DFT results

formula  space group  theory  reflectance (450 nm) [%]  reflectance (550 nm) [%]  reflectance (633 nm) [%]  reflectance (650 nm) [%]
tetragonal La2ScInO  P4/mmm  DFT-r2SCAN  53  51  52  52
Pt9Ga2Sb  P4/mmm  DFT-r2SCAN  60  64  61  61